We ran r²SCAN on RuRhZnSb (F-43m) and found that its imaginary part of the interband dielectric function at 3 eV is 14 and its imaginary part of the interband dielectric function at 5 eV is 5.7.
When MnIr2Zn (Fm-3m) is calculated with r²SCAN, the imaginary part of the interband dielectric function at 3 eV is 20 and the imaginary part of the interband dielectric function at 5 eV is 7.8.
When Ti2Fe2Rh2InGa (P-4m2) is calculated with r²SCAN, the imaginary part of the interband dielectric function at 3 eV is 18 and the imaginary part of the interband dielectric function at 5 eV is 9.6.
When TaNb6W5 (Immm) is calculated with r²SCAN, the imaginary part of the interband dielectric function at 0.5 eV is 54, the imaginary part of the interband dielectric function at 0.75 eV is 25, the imaginary part of the interband dielectric function at 1 eV is 21, the imaginary part of the interband dielectric function at 1.25 eV is 20, the imaginary part of the interband dielectric function at 1.5 eV is 21 and the imaginary part of the interband dielectric function at 2 eV is 19.
When RaAs3 (C2/m) is calculated with r2SCAN+rVV10, the imaginary part of the interband dielectric function at 3 eV is 11 and the imaginary part of the interband dielectric function at 5 eV is 9.5.
We ran r²SCAN on Sc2CrAl3 (P63/mmc) and found that its imaginary part of the interband dielectric function at 3 eV is 12 and its imaginary part of the interband dielectric function at 5 eV is 10.
We ran r²SCAN on LaPd2Al3 (P6/mmm) and found that its imaginary part of the interband dielectric function at 0.5 eV is 23, its imaginary part of the interband dielectric function at 0.75 eV is 15, its imaginary part of the interband dielectric function at 1 eV is 15, its imaginary part of the interband dielectric function at 1.25 eV is 14, its imaginary part of the interband dielectric function at 1.5 eV is 14 and its imaginary part of the interband dielectric function at 2 eV is 16.
When HoCo2B2 (I4/mmm) is calculated with r²SCAN, the imaginary part of the interband dielectric function at 3 eV is 8.9 and the imaginary part of the interband dielectric function at 5 eV is 9.6.
We ran r²SCAN on Sc4Ir2Pd (R-3m) and found that its imaginary part of the interband dielectric function at 3 eV is 9.9 and its imaginary part of the interband dielectric function at 5 eV is 13.
We ran r²SCAN on TiV2B2 (P4/mbm) and found that its imaginary part of the interband dielectric function at 3 eV is 20 and its imaginary part of the interband dielectric function at 5 eV is 13.
When CaLaPd4In2 (P-6m2) is calculated with r²SCAN, the imaginary part of the interband dielectric function at 3 eV is 7.9 and the imaginary part of the interband dielectric function at 5 eV is 5.5.
We ran r²SCAN on SrNiIrAl5 (Imm2) and found that its imaginary part of the interband dielectric function at 3 eV is 9.8 and its imaginary part of the interband dielectric function at 5 eV is 7.3.
When BaLaSn (I4/mmm) is calculated with r²SCAN, the imaginary part of the interband dielectric function at 0.5 eV is 26, the imaginary part of the interband dielectric function at 0.75 eV is 15, the imaginary part of the interband dielectric function at 1 eV is 21, the imaginary part of the interband dielectric function at 1.25 eV is 20, the imaginary part of the interband dielectric function at 1.5 eV is 15 and the imaginary part of the interband dielectric function at 2 eV is 13.
We ran r²SCAN on Y5ScAl6 (Immm) and found that its imaginary part of the interband dielectric function at 3 eV is 15 and its imaginary part of the interband dielectric function at 5 eV is 4.6.
We ran r2SCAN+rVV10 on Ba2Sr4Sb3F2 (I4/mmm) and found that its imaginary part of the interband dielectric function at 3 eV is 6.8 and its imaginary part of the interband dielectric function at 5 eV is 6.1.
When Cu2AuGeSe4 (I-42m) is calculated with r²SCAN, the imaginary part of the interband dielectric function at 3 eV is 5.9 and the imaginary part of the interband dielectric function at 5 eV is 6.9.
We ran r²SCAN on Y2MgRu5Si2 (P4/mbm) and found that its imaginary part of the interband dielectric function at 3 eV is 14 and its imaginary part of the interband dielectric function at 5 eV is 9.8.
We ran r²SCAN on La4Rh7Sb6 (Im-3m) and found that its imaginary part of the interband dielectric function at 3 eV is 12 and its imaginary part of the interband dielectric function at 5 eV is 11.
We ran r²SCAN on Ca2IrPtAl4 (Amm2) and found that its imaginary part of the interband dielectric function at 0.5 eV is 52, its imaginary part of the interband dielectric function at 0.75 eV is 37, its imaginary part of the interband dielectric function at 1 eV is 24, its imaginary part of the interband dielectric function at 1.25 eV is 21, its imaginary part of the interband dielectric function at 1.5 eV is 21 and its imaginary part of the interband dielectric function at 2 eV is 8.2.
When ZrNbB4 (Immm) is calculated with r²SCAN, the imaginary part of the interband dielectric function at 0.5 eV is 51, the imaginary part of the interband dielectric function at 0.75 eV is 38, the imaginary part of the interband dielectric function at 1 eV is 28, the imaginary part of the interband dielectric function at 1.25 eV is 22, the imaginary part of the interband dielectric function at 1.5 eV is 18 and the imaginary part of the interband dielectric function at 2 eV is 14.
We ran r²SCAN on Y3ZrNi8 (R3m) and found that its imaginary part of the interband dielectric function at 0.5 eV is 65, its imaginary part of the interband dielectric function at 0.75 eV is 86, its imaginary part of the interband dielectric function at 1 eV is 49, its imaginary part of the interband dielectric function at 1.25 eV is 37, its imaginary part of the interband dielectric function at 1.5 eV is 37 and its imaginary part of the interband dielectric function at 2 eV is 25.
We ran r²SCAN on Y2PdPt5 (Pbam) and found that its imaginary part of the interband dielectric function at 3 eV is 17 and its imaginary part of the interband dielectric function at 5 eV is 11.
When Sr3YMg4 (P4/mmm) is calculated with r²SCAN, the imaginary part of the interband dielectric function at 3 eV is 6.2 and the imaginary part of the interband dielectric function at 5 eV is 2.3.
We ran r²SCAN on Ca3Cu7Al2 (R-3m) and found that its imaginary part of the interband dielectric function at 3 eV is 6.0 and its imaginary part of the interband dielectric function at 5 eV is 5.8.
When Y2GaP (Cmcm) is calculated with r²SCAN, the imaginary part of the interband dielectric function at 0.5 eV is 16, the imaginary part of the interband dielectric function at 0.75 eV is 6.8, the imaginary part of the interband dielectric function at 1 eV is 9.5, the imaginary part of the interband dielectric function at 1.25 eV is 7.7, the imaginary part of the interband dielectric function at 1.5 eV is 8.3 and the imaginary part of the interband dielectric function at 2 eV is 13.
When Cr2Ni5Ru (Immm) is calculated with r²SCAN, the imaginary part of the interband dielectric function at 3 eV is 17 and the imaginary part of the interband dielectric function at 5 eV is 6.7.
We ran r²SCAN on Y2RhCu3Ge4 (P-4m2) and found that its imaginary part of the interband dielectric function at 3 eV is 12 and its imaginary part of the interband dielectric function at 5 eV is 9.1.
When Y4Ir3Ga (Pmm2) is calculated with r²SCAN, the imaginary part of the interband dielectric function at 3 eV is 13 and the imaginary part of the interband dielectric function at 5 eV is 6.2.
When MgNbPd6 (P4/mmm) is calculated with r²SCAN, the imaginary part of the interband dielectric function at 0.5 eV is 14, the imaginary part of the interband dielectric function at 0.75 eV is 17, the imaginary part of the interband dielectric function at 1 eV is 38, the imaginary part of the interband dielectric function at 1.25 eV is 37, the imaginary part of the interband dielectric function at 1.5 eV is 41 and the imaginary part of the interband dielectric function at 2 eV is 38.
We ran r²SCAN on YRh6P4 (P-6) and found that its imaginary part of the interband dielectric function at 0.5 eV is 45, its imaginary part of the interband dielectric function at 0.75 eV is 26, its imaginary part of the interband dielectric function at 1 eV is 24, its imaginary part of the interband dielectric function at 1.25 eV is 22, its imaginary part of the interband dielectric function at 1.5 eV is 23 and its imaginary part of the interband dielectric function at 2 eV is 21.
We ran r²SCAN on Sr3Zn4Ga2 (C2/m) and found that its imaginary part of the interband dielectric function at 3 eV is 5.6 and its imaginary part of the interband dielectric function at 5 eV is 4.0.
We ran r²SCAN on Ca3Ga2Sn2 (Immm) and found that its imaginary part of the interband dielectric function at 0.5 eV is 4.5, its imaginary part of the interband dielectric function at 0.75 eV is 4.8, its imaginary part of the interband dielectric function at 1 eV is 11, its imaginary part of the interband dielectric function at 1.25 eV is 13, its imaginary part of the interband dielectric function at 1.5 eV is 11 and its imaginary part of the interband dielectric function at 2 eV is 17.